Calculated properties

K2HfF4BrCl [Cm] / PET-MAD-S 1.6 (machine-learned potential) / G_Hill 12.13 GPa / modulus of elasticity (Hill average) 30.45 GPa / max. Γ phonon freq. (computed cell) 565.9 cm⁻¹ / Poisson's ratio from the Hill-averaged bulk and shear moduli 0.255 / aggregate compressional wave velocity VP 3.090 km/s / transverse sound velocity vt of the polycrystalline aggregate 1.772 km/s